First-principles data

## Cu2 Mg1 Se3 Si1 Te1 [Cm], conduction-band electrons
r2SCAN + SOC results
absolute Seebeck coefficient S(T = 300 K) at doping level N = 1e+18 cm⁻³: -268 μV/K
absolute Seebeck coefficient S(T = 300 K) at doping level N = 1e+19 cm⁻³: -105 μV/K
absolute Seebeck coefficient S(T = 300 K) at doping level N = 1e+20 cm⁻³: -51 μV/K

## AlTaO4 [Pbcn], holes
r2SCAN + SOC results
absolute Seebeck coefficient S(T = 300 K) at doping level N = 1e+18 cm⁻³: 658 μV/K
absolute Seebeck coefficient S(T = 300 K) at doping level N = 1e+19 cm⁻³: 460 μV/K
absolute Seebeck coefficient S(T = 300 K) at doping level N = 1e+20 cm⁻³: 268 μV/K
absolute Seebeck coefficient S(T = 300 K) at doping level N = 1e+21 cm⁻³: 109 μV/K

## VN [I41md], holes
r2SCAN + SOC results
remark: The undoped crystal's own electrons and holes change the coefficient by 10 μV/K or more up to 10¹⁹ per cm³ at 300 K, up to 10²⁰ at 600 K and up to 10²⁰ at 900 K, and the second set's often at heavier doping and lower temperature too. Those values hang on the gap, and on giving electrons and holes the same relaxation time. r2SCAN usually makes a gap too narrow. HSE06 gives these bands a gap of 0.34 eV
absolute Seebeck coefficient S(T = 300 K) at doping level N = 1e+18 cm⁻³: 107 μV/K
absolute Seebeck coefficient S(T = 300 K) at doping level N = 1e+19 cm⁻³: 162 μV/K
absolute Seebeck coefficient S(T = 300 K) at doping level N = 1e+20 cm⁻³: 78 μV/K
absolute Seebeck coefficient S(T = 300 K) at doping level N = 1e+21 cm⁻³: 31 μV/K

## Li6AsS5I [Cc], holes
r2SCAN + SOC results
absolute Seebeck coefficient S(T = 300 K) at doping level N = 1e+18 cm⁻³: 586 μV/K
absolute Seebeck coefficient S(T = 300 K) at doping level N = 1e+19 cm⁻³: 390 μV/K
absolute Seebeck coefficient S(T = 300 K) at doping level N = 1e+20 cm⁻³: 209 μV/K

## NaLiSi2O5·2H2O [C2/c], p-type transport
r2SCAN + SOC results
absolute Seebeck coefficient S(T = 300 K) at doping level N = 1e+18 cm⁻³: 717 μV/K
absolute Seebeck coefficient S(T = 300 K) at doping level N = 1e+19 cm⁻³: 519 μV/K
absolute Seebeck coefficient S(T = 300 K) at doping level N = 1e+20 cm⁻³: 326 μV/K
absolute Seebeck coefficient S(T = 300 K) at doping level N = 1e+21 cm⁻³: 157 μV/K

## Ba1 La2 O5 Pt1 [P4/mbm], conduction-band electrons
r2SCAN + SOC results
absolute Seebeck coefficient S(T = 300 K) at doping level N = 1e+18 cm⁻³: -516 μV/K
absolute Seebeck coefficient S(T = 300 K) at doping level N = 1e+19 cm⁻³: -320 μV/K
absolute Seebeck coefficient S(T = 300 K) at doping level N = 1e+20 cm⁻³: -142 μV/K
absolute Seebeck coefficient S(T = 300 K) at doping level N = 1e+21 cm⁻³: -37 μV/K

## B1 Li1 O4 Si1 [I-4], p-type transport
r2SCAN + SOC results
absolute Seebeck coefficient S(T = 300 K) at doping level N = 1e+18 cm⁻³: 760 μV/K
absolute Seebeck coefficient S(T = 300 K) at doping level N = 1e+19 cm⁻³: 562 μV/K
absolute Seebeck coefficient S(T = 300 K) at doping level N = 1e+20 cm⁻³: 366 μV/K
absolute Seebeck coefficient S(T = 300 K) at doping level N = 1e+21 cm⁻³: 187 μV/K

## Mg3CrN4 [Pmn21], holes
r2SCAN + SOC results
absolute Seebeck coefficient S(T = 300 K) at doping level N = 1e+18 cm⁻³: 656 μV/K
absolute Seebeck coefficient S(T = 300 K) at doping level N = 1e+19 cm⁻³: 459 μV/K
absolute Seebeck coefficient S(T = 300 K) at doping level N = 1e+20 cm⁻³: 269 μV/K
absolute Seebeck coefficient S(T = 300 K) at doping level N = 1e+21 cm⁻³: 116 μV/K